{"formula": "YSc2GaN4", "sg": "C2/m", "xc": "MACE-MPA-0 (machine-learned potential)", "cell volume (32 atoms) [Å³]": 390.0, "volume per atom [Å³]": 12.19}
{"formula": "triclinic Ge₁₆HF₃₁", "sg": "P1, #1", "xc": "r2SCAN+D4", "volume of the unit cell [Å³]": 748.3, "number of atoms in the cell": 48}
{"formula": "orthorhombic Ti₂CoNiGe₂", "sg": "Pmn2₁, #31", "xc": "PET-OMat-S (machine-learned potential)", "cell volume V [Å³]": 167.2, "number of formula units Z": 2}
{"formula": "trigonal CsZnGaF₆", "sg": "P312, #149", "xc": "DFT (LDA)", "volume of the conventional unit cell (Z = 1) [Å³]": 150.0}
{"formula": "MgLuNi4", "sg": "F-43m", "xc": "PET-OMat-S (machine-learned potential)", "volume of the unit cell (24 atoms) [Å³]": 331.3}
{"formula": "cubic Ni₆BSn₂", "sg": "Fm3̄m, #225", "xc": "AM05", "unit cell volume [Å³]": 424.9, "number of atoms in the cell": 36}
{"formula": "monoclinic strontium tantalum oxynitride", "sg": "Cc, #9", "xc": "r2SCANh", "unit cell volume (20 atoms) [Å³]": 261.8}
{"formula": "tetragonal ordered ZnTe₀.₂₅Se₀.₇₅", "sg": "I4mm, #107", "xc": "rVV10", "unit cell volume (16 atoms) [Å³]": 391.7}
{"formula": "tetragonal AlCu", "sg": "P4/mmm, #123", "xc": "PET-OMAD-S (machine-learned potential)", "conventional cell volume [Å³]": 25.97, "number of atoms in the cell": 2}
{"formula": "ScAg2Al", "sg": "Fm-3m", "xc": "WC", "unit-cell volume (Z = 4) [Å³]": 277.1, "volume per atom [Å³]": 17.32}
{"formula": "Ga8N2AsP3Sb2", "sg": "C2", "xc": "hybrid DFT (HSE06)", "unit cell volume [Å³]": 624.0, "number of formula units Z": 2, "volume per atom [Å³]": 19.50}
{"formula": "NbNi2", "sg": "Fd-3m", "xc": "DFT (PBEsol)", "volume of the unit cell (24 atoms) [Å³]": 300.9}
{"formula": "tetragonal Ge₅C", "sg": "I4̄m2, #119", "xc": "GFN1-xTB (tight binding)", "unit cell volume (12 atoms) [Å³]": 242.7}
{"formula": "trigonal NiAg₂Al₃", "sg": "P3m1, #156", "xc": "optPBE-vdW", "cell volume V (Z = 1) [Å³]": 95.56}
{"formula": "hexagonal CaPt₃AuB", "sg": "P6/mmm, #191", "xc": "DFT (r2SCAN)", "unit-cell volume (12 atoms) [Å³]": 199.7, "volume per atom [Å³]": 16.64}
{"formula": "Hf2Zn2Sn", "sg": "Cmmm", "xc": "hybrid DFT (HSE06)", "unit cell volume (10 atoms) [Å³]": 186.4, "volume per atom [Å³]": 18.64}
{"formula": "TiAl2", "sg": "P6/mmm", "xc": "SevenNet-l3i5 (machine-learned potential)", "unit cell volume (3 atoms) [Å³]": 48.87, "volume per atom [Å³]": 16.29}
{"formula": "monoclinic Na₂Au₂ThTe₄", "sg": "C2/m, #12", "xc": "r2SCAN+rVV10", "conventional cell volume (Z = 2) [Å³]": 514.6, "volume per atom [Å³]": 28.59}
{"formula": "Rb2HOBr", "sg": "P21/m", "xc": "PET-OMat-S (machine-learned potential)", "volume of the conventional unit cell (10 atoms) [Å³]": 276.4}
{"formula": "celestine (strontium sulfate)", "xc": "DFT (r2SCAN)", "conventional cell volume (24 atoms) [Å³]": 308.2}
{"formula": "monoclinic In₂Ga₃AlP₆", "sg": "Cm, #8", "xc": "DFT (PBE)", "cell volume V (24 atoms) [Å³]": 545.4}
{"formula": "triclinic Cs₄MnFe₃O₈", "sg": "P1, #1", "xc": "hybrid DFT (HSE06)", "volume of the conventional unit cell (Z = 1) [Å³]": 319.8, "volume per atom [Å³]": 19.99}
{"formula": "cubic RuIrGa₂", "sg": "Fm3̄m, #225", "xc": "TM", "cell volume (Z = 4) [Å³]": 216.5}
{"formula": "cubic ordered GaAs₀.₇₅Sb₀.₂₅", "sg": "P4̄3m, #215", "xc": "hybrid DFT (HSE06)", "conventional cell volume (8 atoms) [Å³]": 194.5}